Computed values

Si2STeSe2 in Cm
functional: DFT-LDA
remark: doubtful: it relaxed to a cell whose proportions differ from the given one's by over 8%
cell volume (12 atoms): 326.3 Å³
volume per atom: 27.19 Å³

tetragonal BaTiO₃ in No. 99
functional: RPBE
cell volume (Z = 1): 70.65 Å³
volume per atom: 14.13 Å³